Computed values

r2SCAN gives Sr2ZnO3 [Pnma] an average vibrational frequency of the strontium atoms of 148 1/cm, an average vibrational frequency of the zinc atoms of 192 1/cm and an average vibrational frequency of the oxygen atoms of 353 1/cm.